{"formula": "Cs₇Fe₄Te₈", "sg": "Cc, monoclinic", "xc": "r2SCAN+rVV10 shifted to the HSE06 gap", "refractive index at 589 nm in a direction 58° from the a axis": 2.54, "index of refraction for b-polarized light (589 nm)": 2.59, "refractive index at 589 nm at 30° to the c axis": 2.71}
{"formula": "beta-trisilicon tetranitride", "case": "P dopant on a Si site paired with the Si vacancy", "xc": "r2SCAN", "remark": "the host may rearrange around P_Si–v_Si(+1); the host may rearrange around P_Si–v_Si(0); P_Si–v_Si can rearrange into a lower defect", "charge-state transition level (+1/0) referenced to the VBM [eV]": -0.17}
{"formula": "InB₄P₄Sb", "sg": "I4̄, tetragonal", "xc": "PBEsol", "conduction-band effective mass [m₀]": 0.36}
{"formula": "K₂N₃I", "sg": "P4/mbm, tetragonal", "xc": "PBEsol", "lowest Γ-point phonon frequency excluding acoustic modes (imaginary reported as negative) [cm-1]": 44.97, "mean electronic dielectric constant ε∞": 2.974, "zero-frequency electronic refractive index (directional average)": 1.724, "birefringence (ne − no)": -0.151}